DFT results

MoWAl6 (space group C2/m, No. 12)
functional: DFT-PBEsol
remark: doubtful
magnetic moment: 0.05 μB per formula unit

CdSnAs2 (space group Pna2_1, No. 33)
functional: DFT-PBE
magnetic moment: 0.00 μB per formula unit

LuPt2Si2 (space group I4/mmm)
functional: DFT-r2SCAN
magnetic moment: 0.00 μB per formula unit

BaMo(PO4)2 (space group P-1, No. 2)
functional: r2SCAN+U
magnetic moment: 0.00 μB per formula unit

Fe9Pd3N2 (space group P-3m1, No. 164)
functional: DFT-r2SCAN
magnetic moment: 26.38 μB per formula unit

MnFe2Pt2Ni5 (space group P4/mmm)
functional: DFT-r2SCAN
remark: another spin order may be lower
magnetic moment: 13.38 μB per formula unit

BaHfP2 (space group I-42d)
functional: DFT-r2SCAN
magnetic moment: 0.00 μB per formula unit

MnCu3Zn4 (space group P4/mmm, No. 123)
functional: WC
remark: another spin order may be lower
magnetic moment: 2.58 μB per formula unit